L10 NiFe by WC → unit cell volume (Z = 1) 21.65 Å³, volume per atom 10.82 Å³
BWO (space group C2, #5) by DFT (r2SCAN) → unit cell volume 508.3 Å³, number of formula units Z 4
CH2N4O (space group P41212, #92) by r2SCAN+rVV10 → volume of the conventional unit cell 316.2 Å³, number of atoms in the cell 32
anatase titania by PET-OMAD-S (machine-learned potential) → conventional cell volume (Z = 4) 135.6 Å³
C10H8As3O6V (space group C2, #5) by r2SCAN+D3(BJ) → cell volume 722.2 Å³, number of formula units Z 2, volume per atom 12.90 Å³
SnSiO4 (space group P2) by DFT-PBE → conventional cell volume 281.5 Å³, number of atoms in the cell 18
LaTiNSe2 (space group I212121, #24) by DFT-PBE → cell volume V (Z = 4) 408.9 Å³, volume per atom 20.44 Å³
K3Ca(BO3)2 (space group P-3m1, #164) by DFT (r2SCAN) → volume of the conventional unit cell (12 atoms) 184.3 Å³, volume per atom 15.36 Å³
LaZrPd2Ge2 (space group P-3m1, #164) by DFT (r2SCAN) → cell volume V (6 atoms) 121.0 Å³, volume per atom 20.17 Å³
Ti4FeIr3 (space group I4/mmm) by DFT (r2SCAN) → conventional cell volume 233.6 Å³, number of formula units Z 2
ZnSnSbAs (space group Cc, #9) by r2SCAN+rVV10 → cell volume V (Z = 4) 445.8 Å³
manganese monoxide (space group R-3m, #166) by DFT-PBE → conventional cell volume (hexagonal axes, 6 atoms) 65.49 Å³, volume per atom 10.91 Å³